At the MS-B86bl level, PtGe2 (space group Pnnm) shows a unit cell volume (6 atoms) of 104.8 Å³ and a volume per atom of 17.46 Å³.
According to r²SCAN+D3(BJ), CaScCuSe3 (space group P21/m) has a volume of the unit cell of 258.9 Å³ and a number of formula units Z of 2.
According to DFT-r2SCAN, Cs2PdH2 (space group #139) has a cell volume (Z = 2) of 270.9 Å³.
According to DFT-PBEsol, LuAlWO6 (space group #149) has a unit cell volume of 102.4 Å³ and a number of atoms in the cell of 9.
At the r²SCAN+rVV10 level, CsNaY2In(O2)F9 (space group #38) shows a volume of the unit cell (32 atoms) of 486.7 Å³.
At the DFT-r2SCAN level, Ge3Sn3N8 (space group #174) shows a volume of the conventional unit cell of 200.2 Å³, a number of formula units Z of 1 and a volume per atom of 14.30 Å³.
At the DFT-HSE06 level, MgLaNi2Bi2 (space group #164) shows a cell volume of 127.5 Å³, a number of formula units Z of 1 and a volume per atom of 21.25 Å³.
According to DFT-PBEsol, Mg3P2 (space group P-3m1) has a volume of the unit cell (Z = 1) of 96.02 Å³ and a volume per atom of 19.20 Å³.
At the PBEsol+D3 level, BaSrCa2Bi2O (space group I4mm) shows a cell volume of 400.6 Å³ and a number of atoms in the cell of 14.
According to PET-OMat-S (machine-learned potential), Ti2Fe4SnC (space group #123) has a cell volume V of 95.12 Å³, a number of atoms in the cell of 8 and a volume per atom of 11.89 Å³.
According to vdW-DF, Ca3CdO4 (space group #221) has a unit cell volume of 116.0 Å³, a number of atoms in the cell of 8 and a volume per atom of 14.50 Å³.
According to DFT-r2SCAN, Mg2WB6 (space group #191) has a conventional cell volume (Z = 1) of 80.46 Å³ and a volume per atom of 8.940 Å³.
According to vdW-DF-cx, GeSn2Se6 (space group #12) has a unit-cell volume (18 atoms) of 444.4 Å³.
According to EAM (force field), NiPt3Pd2Au2 (space group #42) has a conventional cell volume (32 atoms) of 477.9 Å³.
According to DFT-PBEsol, Pt5Ag (space group P-62m) has a cell volume of 91.92 Å³, a number of formula units Z of 1 and a volume per atom of 15.32 Å³.
At the PBE+U level, Ag2NiMn3O8 (space group #186) shows a cell volume V (Z = 2) of 324.2 Å³.
According to r²SCANh, ZnBe4O5 (space group #82) has a volume of the conventional unit cell of 152.4 Å³, a number of atoms in the cell of 20 and a volume per atom of 7.620 Å³.
At the DFT-PBEsol level, AlBP2 (space group #160) shows a unit-cell volume (hexagonal axes, 12 atoms) of 189.7 Å³.
At the DFT-PBEsol level, sodium indate (NaInO2) (space group #166) shows a unit-cell volume (hexagonal axes) of 149.0 Å³ and a number of formula units Z of 3.
According to DFT-r2SCAN, Sr2PtZn7 (space group #115) has a cell volume V (10 atoms) of 198.0 Å³.
According to PET-MAD-S 1.6 (machine-learned potential), Ba8SnGe3P8 (space group #1) has a unit cell volume of 608.3 Å³ and a number of atoms in the cell of 20.
At the MACE-MPA-0 (machine-learned potential) level, Pb2Cd2SnSe5 (space group #1) shows a unit-cell volume of 269.6 Å³ and a number of atoms in the cell of 10.
According to DFT-PBEsol, RuCo (space group #166) has a conventional cell volume (hexagonal axes) of 71.66 Å³ and a number of formula units Z of 3.
At the DFT-PBEsol level, Ag5AsBr2 (space group #166) shows a cell volume V (hexagonal axes, Z = 3) of 533.3 Å³ and a volume per atom of 22.22 Å³.
At the HSE06+D3 level, diarsenic trioxide (As2O3) (space group #34) shows a cell volume V of 316.6 Å³, a number of atoms in the cell of 20 and a volume per atom of 15.83 Å³.
At the r²SCAN+rVV10 level, BaYAuTe3 (space group #63) shows a cell volume (24 atoms) of 758.6 Å³.
At the revTPSS level, tetragonal potassium dioxide (space group #139) shows a unit-cell volume of 106.1 Å³ and a number of formula units Z of 2.
According to DFT (LDA), KNaMg2Bi2 (space group #99) has a unit cell volume (6 atoms) of 178.0 Å³ and a volume per atom of 29.67 Å³.
According to DFT-r2SCAN, La4Ga9Ge (space group #38) has a cell volume V (Z = 2) of 624.1 Å³.
At the SevenNet-l3i5 (machine-learned potential) level, Hg2Zn5S6Te (space group #160) shows a cell volume V (hexagonal axes, Z = 3) of 983.0 Å³.
At the SevenNet-0 (machine-learned potential) level, Fe2PtPd (space group #63) shows a unit cell volume of 221.0 Å³ and a number of formula units Z of 4.
At the DFT-PBEsol level, K2NaSbCl6 (space group #225) shows a unit cell volume of 1179 Å³, a number of atoms in the cell of 40 and a volume per atom of 29.48 Å³.